DFT results

boyleite (ZnSO4·4H2O)
functional: r2SCAN+rVV10
quadrupole coupling size (S): 1.79 MHz
highest NQR line (S): 0.969 MHz